Simulation summary

When Al3PtHf2 in #166 is calculated with r2SCAN, the unit cell volume (hexagonal axes, Z = 3) is 302.6 Å³.

When Ge3Sn in P2/m is calculated with PBE, the unit cell volume (8 atoms) is 215.3 Å³ and the volume per atom is 26.91 Å³.

We ran PBE+D3 on CaSbAsO6 in #149 and found that its unit cell volume (9 atoms) is 117.8 Å³.

We ran r2SCAN on ZnCd2Te3 in #9 and found that its unit cell volume is 788.4 Å³, its number of atoms in the cell is 24 and its volume per atom is 32.85 Å³.

When B1 LiBr is calculated with r2SCAN+U+rVV10, the unit cell volume is 160.9 Å³ and the number of formula units Z is 4.

We ran PBEsol on Ti4BC3 in Cm and found that its unit cell volume is 152.0 Å³, its number of atoms in the cell is 16 and its volume per atom is 9.500 Å³.

We ran PET-OMat-S (machine-learned potential) on LiIBr2 in #166 and found that its unit cell volume (hexagonal axes, 12 atoms) is 390.6 Å³ and its volume per atom is 32.55 Å³.

When LaFe2Sb2 in I4/mmm is calculated with r2SCAN, the unit cell volume is 228.3 Å³, the number of formula units Z is 2 and the volume per atom is 22.83 Å³.

When ScMnGa in P4/nmm is calculated with SevenNet-l3i5 (machine-learned potential), the unit cell volume (Z = 2) is 101.2 Å³.

We ran r2SCAN+rVV10 on ZrSiS in #129 and found that its unit cell volume (6 atoms) is 101.8 Å³.

When C15 Rh2La in #227 is calculated with r2SCAN+rVV10, the unit cell volume is 442.1 Å³ and the number of formula units Z is 8.

When Pt2HfY in #123 is calculated with PBEsol, the unit cell volume is 77.16 Å³, the number of atoms in the cell is 4 and the volume per atom is 19.29 Å³.

When Zr2CSi in #26 is calculated with PBEsol, the unit cell volume (Z = 2) is 114.6 Å³ and the volume per atom is 14.32 Å³.

We ran r2SCAN+rVV10 on Sn6SiO8 in #216 and found that its unit cell volume (60 atoms) is 1088 Å³ and its volume per atom is 18.13 Å³.

When SrBaKRbBr6 in #146 is calculated with PET-OMAD-S+D3(BJ) (machine-learned potential), the unit cell volume (hexagonal axes, 30 atoms) is 1148 Å³ and the volume per atom is 38.28 Å³.

We ran r2SCAN on CuTiSc in #189 and found that its unit cell volume (9 atoms) is 160.1 Å³.

We ran PBEsol on Ga2Cu4Ti3 in #189 and found that its unit cell volume (9 atoms) is 124.9 Å³ and its volume per atom is 13.87 Å³.

We ran r2SCAN on ReOs3 in P63/mmc and found that its unit cell volume (8 atoms) is 113.2 Å³ and its volume per atom is 14.15 Å³.

We ran HSEsol on Ga16HgMg7Te16Se16 in #5 and found that its unit cell volume is 3153 Å³ and its number of formula units Z is 2.

We ran PET-MAD-S 1.6+D3(BJ) (machine-learned potential) on Mg2Ag4Ge2Te7S in #1 and found that its unit cell volume (16 atoms) is 478.9 Å³.

When cubic TaC is calculated with HSE06, the unit cell volume (Z = 4) is 88.04 Å³ and the volume per atom is 11.01 Å³.

When InGa2AlP3Sb in Cm is calculated with HSE06, the unit cell volume (16 atoms) is 378.9 Å³ and the volume per atom is 23.68 Å³.

We ran HSE06 on HgZnZr2Sc8 in #139 and found that its unit cell volume (24 atoms) is 561.4 Å³ and its volume per atom is 23.39 Å³.

When Rb2SrCaAs2 in P-4m2 is calculated with SevenNet-l3i5 (machine-learned potential), the unit cell volume (6 atoms) is 230.1 Å³ and the volume per atom is 38.35 Å³.

When Pd5ZnSe in P4/mmm is calculated with MACE-MPA-0 (machine-learned potential), the unit cell volume is 112.8 Å³ and the number of formula units Z is 1.

We ran rSCAN on AuPO4 in #82 and found that its unit cell volume (12 atoms) is 148.3 Å³.

We ran SevenNet-0 (machine-learned potential) on Ba2BiTaO6 in P4/mmm and found that its unit cell volume (Z = 1) is 163.0 Å³.

We ran PET-OMat-S (machine-learned potential) on BiTaK2Se6 in #146 (remark: doubtful: the cells may differ in a second way, such as a distortion that only some of them made, so their differences needn't come from the stated change) and found that its unit cell volume (hexagonal axes) is 928.0 Å³ and its number of formula units Z is 3.

When Ba3TaN3 in Cmcm is calculated with PET-MAD-S 1.6+D3(BJ) (machine-learned potential), the unit cell volume (28 atoms) is 638.0 Å³ and the volume per atom is 22.78 Å³.

When Sr2SbI in P63/mmc is calculated with r2SCAN, the unit cell volume (8 atoms) is 324.6 Å³.

When BiCa2Ba2Te2Br in #139 is calculated with PET-OMat-S (machine-learned potential), the unit cell volume is 631.3 Å³, the number of atoms in the cell is 16 and the volume per atom is 39.45 Å³.

When Bi8Ni8YPr7 in #216 is calculated with HSE06, the unit cell volume (96 atoms) is 2300 Å³.